DFT results

At the r2SCAN meta-GGA level, SnAl2Ga3Ba5 [#187] shows an absorption of a small sphere in water (400 to 700 nm) of 14 μm²/μm³ and an absorption of a small sphere in water (700 to 1350 nm) of 4.3 μm²/μm³.
According to r²SCAN+rVV10, Nb(S2)(P2S6) [Cmce] has a mean electron mass of 3.10 m_e.
At the r2SCAN meta-GGA level, In3Mg5Ba2 [#115] shows a mean Bader charge (Ba) of 1.17 e, a mean Bader charge (Mg) of 0.25 e and a mean Bader charge (In) of -1.19 e.
At the r2SCAN meta-GGA level, InVHfC [#186] shows a largest spin moment within a sphere of 0.69 μB, a mean spin splitting in the top 1 eV of filled states of 0.012 eV, a mean spin splitting in the bottom 1 eV of empty states of 0.013 eV and a largest spin polarisation of a current of 0.0 %.
According to r2SCAN meta-GGA, trigonal Cr5S6 has a resistivity times mean free path along worst axis of 38.7 ×10⁻¹⁶ Ω m² and a spin polarisation of current of -6 %.
At the r2SCAN meta-GGA level, KBS4O12Cl4 [#9] shows a field gradient Vzz (K) of -0.97 ×10²¹ V/m², a field gradient's asymmetry (K) of 0.84, a quadrupole coupling size (K) of 1.41 MHz, a highest NQR line (K) of 0.782 MHz, a field gradient Vzz (B) of -0.105 ×10²¹ V/m² and a field gradient's asymmetry (B) of 0.44.
At the r²SCAN+U+rVV10 level, Mn2RbCl5 [#63] (T/K = 300) shows a lattice thermal conductivity (a) of 1.0 W/(m K), a lattice thermal conductivity (b) of 0.94 W/(m K) and a lattice thermal conductivity (c) of 1.0 W/(m K).
According to r²SCAN+rVV10 with HSE06 band edges, an aluminum vacancy (VAl) in AlInMgTe4 [#82] has a transition level above valence band (0/-1) of 0.84 eV, a transition level below conduction band (0/-1) of 1.34 eV, a transition level above valence band (-2/-3) of 1.77 eV and a transition level below conduction band (-2/-3) of 0.42 eV.